| formula | symmetry | functional | result |
|---|---|---|---|
| AgAl₂O₃Br | Cm | DFT (PBEsol) | unit cell volume 208.2 Å³; number of atoms in the cell 14; volume per atom 14.87 Å³ |
| Cd₅S₂Te₃ | I4̄m2 | WC | unit cell volume 592.8 Å³; number of atoms in the cell 20 |